Simulation summary

When ZrS in P-62m is calculated with PBEsol, the cell volume V (Z = 3) is 115.1 Å³. When Li4WO4 in I4/m is calculated with PBE, the unit-cell volume is 188.4 Å³ and the number of atoms in the cell is 18. When RbKI2Br4 in P2/m is calculated with r²SCAN+rVV10, the volume of the conventional unit cell is 297.9 Å³ and the number of formula units Z is 1. When tetragonal BaTiO3 in P4mm is calculated with SevenNet-0+D3(BJ) (machine-learned potential), the volume of the unit cell is 65.56 Å³, the number of atoms in the cell is 5 and the volume per atom is 13.11 Å³. We ran WC on SrCd4 in I4/mmm and found that its unit cell volume (10 atoms) is 257.6 Å³. When Au2ZnGeS4 in Pmn21 is calculated with PET-OMAD-S (machine-learned potential), the unit cell volume (16 atoms) is 331.1 Å³. We ran PBEsol on NbRu5Si4 in P4/mmm and found that its unit cell volume is 129.1 Å³, its number of formula units Z is 1 and its volume per atom is 12.91 Å³. When CuGa2AsSe2 in I-4m2 is calculated with r2SCAN, the unit cell volume (12 atoms) is 265.8 Å³.